Calculations on Mg5ZnIn [P4/mmm] with DFT-r2SCAN yield a density of states at the Fermi energy of 0.37 per eV per atom.